Calculated properties

Compound; Symmetry; System; Method; Remark; Result
ilmenite-type CuVO3; R-3; -; r2SCAN; -; "high-frequency dielectric constant ε∞ 17.6; ε0 − ε∞ 18.9; refractive index n 4.19; optical birefringence 0.573; R (below Eg) 0.378; electronic polarizability volume 9.97 Å³ per formula unit"
Zr5RhZn4; P4/mmm; -; r2SCAN; -; "interband contribution to ε2 at 0.5 eV 52; interband contribution to ε2 at 0.75 eV 44; interband contribution to ε2 at 1 eV 36; interband contribution to ε2 at 1.25 eV 30; interband contribution to ε2 at 1.5 eV 26; interband contribution to ε2 at 2 eV 25"
Bi2FeF8; C2/m; -; r2SCAN+U+rVV10; -; separation of the two highest valence bands in the VBM spin channel 1.77 eV
IrGe; Pnma; Vac_Ge^{0} center, Ge-rich growth conditions; r2SCAN; ends as Ir on Ge's site beside a vacancy of Ir; formation enthalpy 2.99 eV
AgCuMgF6; C2/c; -; r2SCAN+U; -; "mean Bader charge on silver atoms 1.31 e; mean Bader charge on copper atoms 1.45 e; mean Bader charge on magnesium atoms 1.79 e; mean Bader charge on fluorine atoms -0.76 e"
P-4m2 AlGaAs2(100) [zincblende (110)] on I4/mmm K2HgO2(001); -; -; r2SCAN+rVV10; -; "work of separation (WoS) 0.185 J m⁻²; shortest interfacial contact distance 3.37 angstrom; interfacial dipole energy 0.904 eV"
ordered Mg0.5Zn0.5Sn; P4/mmm; -; r2SCAN; -; worst-axis ρ0λ 8.75 ×10⁻¹⁶ Ω m²
PtTeSe4; C2/m; 2D slab, 2 monolayers; rVV10; -; cleavage energy Ecl 0.48 J m⁻²
CoPdPt6Si2Ge2; P1; (2,2) superlattice; r2SCAN; -; density of states within about 0.4 eV of the Fermi energy 0.311 states/eV per atom
KUTiTe5; Pmma; -; r2SCAN+rVV10; -; V/N 32.2 Å^3/atom
C9H6DyN3O7; P-1; -; r2SCAN+rVV10; -; "hole mass along an axis tilted 22° from [101] 4.5 m_0; hole mass along an axis tilted 12° from [110] 15 m_0; hole mass along an axis tilted 16° from [1−1−1] 38 m_0"
ordered Hf0.5Zr0.5Sb0.5As0.5; P6_3mc; -; r2SCAN; -; Fermi-level density of states g(EF) in the presence of SOC 0.25 per eV per atom
Ba2Sr2As2O; I4/mmm; -; r2SCAN+rVV10; -; "hydrostatic pressure coefficient of the energy gap -42.0 meV/GPa; calculated band gap volume deformation potential 2.05 eV; calculated aV (lowest direct gap) 2.05 eV; K 48.9 GPa"
Li3AlN2; Ia-3; Li_Al center, at the allowed chemical potentials that minimize its formation energy; r2SCAN with HSE06 band edges; -; "energy of formation for net charge -1 with the electron chemical potential at the VBM 3.83 eV; energy of formation for net charge -2 with the electron chemical potential at the VBM 5.71 eV"
Hf2ZnN; P6_3/mmc; under 4.5 GPa pressure; LDA; -; V/N 14.5 Å^3/atom
C16H12I2N4; P2_1/c; -; r2SCAN+rVV10 shifted to the HSE06 gap; -; "calculated absorption onset relative to the band gap 0.02 eV; direct contribution to the absorption coefficient at 589 nm 0.00 per μm; limiting efficiency of a 0.5-micrometre-thick solar cell based on the direct absorption spectrum 14.8 %"